DFT results

Q: What does r²SCAN give for GaAsHI in P3m1?
A: The calculated Kane energy at the minimum direct band gap is 2.32 eV.